DFT results

Task: estimate the r²SCAN+rVV10 with HSE06 band edges result for monolayer W0.75Mo0.25Te2 stacked on monolayer WSSe.
Answer: conduction band lineup (W0.75Mo0.25Te2 measured from WSSe) -0.295 eV